Computed values

formula  space group  case  functional  result
ordered Hf<sub>0.75</sub>Zr<sub>0.25</sub>Se<sub>2</sub>  P2/m  two-dimensional (2D) nanosheet, 2 layers  PET-OMAD-S+D3(BJ) (machine-learned potential)  energy of cleavage 0.77 J/m2
CsIF<sub>6</sub>  Fm-3m  -  r²SCAN  total magnetic moment per atom 0.00 Bohr magnetons per atom
TlBa<sub>2</sub>NbO<sub>6</sub> (thallium barium niobium oxide)  I4/m  -  G₀W₀@r²SCAN, before the exciton  theoretical fundamental gap from G0W0 without electron–hole interaction 3.61 eV
LiAsCl6  R-3  -  GGA-PBEsol  C<sub>33</sub> 41.43 GPa; C<sub>44</sub> 7.97 GPa; Poisson's ratio ν<sub>H</sub> in the Hill approximation 0.291; polycrystalline P-wave velocity 3.209 km s⁻¹; S-wave velocity of the polycrystalline material 1.743 km s⁻¹; Debye temperature from elastic constants 206.2 K